{"compound": "CdClSbSe2", "space_group": "C2/m, #12", "method": "r2SCAN meta-GGA", "unit cell volume [Å³]": 542.0, "number of formula units Z": 4}